Calculated properties

ScNb3Ru4 (R-3m, #166) by r2SCAN meta-GGA => unit cell volume (hexagonal axes) 379.9 Å³, number of atoms in the cell 24